Simulation summary

Task: estimate the r²SCAN+rVV10 result for GdSb(100) deposited on ZrS2(0001).
Answer: shortest distance across the interface 2.91 angstrom and interface dipole Δ -1.29 eV

Q: What does r²SCAN+rVV10 give for Ni2Si(001) deposited on ZrCl2(0001)?
A: The shortest distance across the interface is 2.81 angstrom and the interface dipole Δ is 0.596 eV.

Task: estimate the r²SCAN+rVV10 result for Pm-3m KMgH3(110) on Fd-3m Si(100), fit 3.
Answer: shortest distance across the interface 1.51 angstrom

Q: What does r²SCAN+rVV10 give for Au(110) deposited on CaGa2As2(11-20)?
A: The shortest distance across the interface is 2.49 angstrom and the interface dipole Δ is 1.38 eV.

Task: estimate the r²SCAN+rVV10 result for Al(111) deposited on PdP2O6(010), fit 2.
Answer: shortest distance across the interface 1.84 angstrom

Task: estimate the r²SCAN+rVV10 result for I41/amd Mo2N(101) on F-43m YPtSb(110).
Answer: shortest distance across the interface 2.58 angstrom and interface dipole Δ -0.0345 eV

Q: What does r²SCAN+rVV10 give for Nb4O5(101) deposited on PbI2(0001) [4H polytype]?
A: The shortest distance across the interface is 2.87 angstrom and the interface dipole Δ is -0.772 eV.

Task: estimate the r²SCAN+rVV10 result for Fm-3m Ir2P(110) on P212121 Ag2GeO3(001).
Answer: shortest distance across the interface 2.04 angstrom and interface dipole Δ -0.95 eV

Q: What does r²SCAN+rVV10 give for NiSi(001) deposited on PbS(110)?
A: The shortest distance across the interface is 2.14 angstrom.

Task: estimate the r²SCAN+rVV10 result for TiSi2(021) [Cmcm] deposited on Na2Te(110), fit 2.
Answer: shortest distance across the interface 2.66 angstrom and interface dipole Δ 1.77 eV

Q: What does r²SCAN+rVV10 give for P42/mnm IrO2(101) on Fdd2 Ag2O3(010), fit 2?
A: The shortest distance across the interface is 1.81 angstrom and the interface dipole Δ is -1.03 eV.

Task: estimate the r²SCAN+rVV10 result for I4/mmm Mn3Ga(112) on P42/mnm NiF2(101).
Answer: shortest distance across the interface 2.00 angstrom and interface dipole Δ -0.99 eV